Q: What does r²SCAN give for CsBaPaO<sub>4</sub> (space group I4mm)?
A: The number of electrons in occupied 5p states per Cs atom is 5.9, the cesium 5p band centre (filled states only, valence band top at zero) is -7.14 eV, the number of electrons in occupied 5p states per Ba atom is 5.9, the barium 5p band centre (filled states only, valence band top at zero) is -11.72 eV, the number of electrons in occupied 6d states per Pa atom is 1.7 and the protactinium 6d band centre (filled states only, valence band top at zero) is -2.86 eV.

Task: estimate the r²SCAN result for Ac2TiP2N6 (space group R-3m).
Answer: number of electrons in occupied 6d states per Ac atom 1.2, actinium 6d band centre (filled states only, valence band top at zero) -3.36 eV, number of electrons in occupied 5f states per Ac atom 0.4, actinium 5f band centre (filled states only, valence band top at zero) -2.99 eV, number of electrons in occupied 3d states per Ti atom 2.1 and titanium 3d band centre (filled states only, valence band top at zero) -4.15 eV

Task: estimate the r²SCAN result for Zr2Co15Ni2 (space group R-3m).
Answer: number of electrons in occupied 4d states per Zr atom 3.1, occupied Zr 4d band center relative to the Fermi level -2.80 eV, number of electrons in occupied 3d states per Co atom 7.8, occupied Co 3d band center relative to the Fermi level -2.96 eV, number of electrons in occupied 3d states per Ni atom 8.8 and occupied Ni 3d band center relative to the Fermi level -2.18 eV

Q: What does r²SCAN+U give for GaCrNbO<sub>6</sub> (space group P4<sub>2</sub>nm)?
A: The number of electrons in occupied 4d states per Nb atom is 2.4, the niobium 4d band centre (filled states only, valence band top at zero) is -4.35 eV, the number of electrons in occupied 2p states per O atom is 4.9 and the oxygen 2p band centre (filled states only, valence band top at zero) is -3.07 eV.

Task: estimate the r²SCAN+rVV10 result for AsTe (space group C2).
Answer: number of electrons in occupied 4s states per As atom 1.8, arsenic 4s band centre (filled states only, valence band top at zero) -10.78 eV, number of electrons in occupied 4p states per As atom 3.1, arsenic 4p band centre (filled states only, valence band top at zero) -3.65 eV, number of electrons in occupied 5s states per Te atom 1.9 and tellurium 5s band centre (filled states only, valence band top at zero) -10.95 eV

Task: estimate the r²SCAN result for Cu<sub>4</sub>(NH<sub>3</sub>)(CN<sub>2</sub>)<sub>2</sub> (space group P6<sub>3</sub>mc).
Answer: number of electrons in occupied 1s states per H atom 0.4 and hydrogen 1s band centre (filled states only, valence band top at zero) -8.95 eV

Q: What does r²SCAN give for Zr<sub>4</sub>SnSi (space group P4/mcc)?
A: The number of electrons in occupied 4d states per Zr atom is 3.1, the occupied Zr 4d band center relative to the Fermi level is -1.33 eV, the number of electrons in occupied 5s states per Sn atom is 1.3, the occupied Sn 5s band center relative to the Fermi level is -7.97 eV, the number of electrons in occupied 5p states per Sn atom is 3.0 and the occupied Sn 5p band center relative to the Fermi level is -2.87 eV.

Q: What does r²SCAN+rVV10 give for C<sub>12</sub>H<sub>13</sub>N<sub>3</sub>S (space group P-1)?
A: The number of electrons in occupied 3p states per S atom is 3.8 and the sulfur 3p band centre (filled states only, valence band top at zero) is -3.16 eV.